Computed values

## NiRhAl2 in P4/mmm
DFT-PBEsol results
unit cell volume (Z = 1): 50.26 Å³

## orthorhombic Mn2 Pd1 in Cmcm
DFT (r2SCAN) results
unit cell volume: 354.5 Å³
number of formula units Z: 8
volume per atom: 14.77 Å³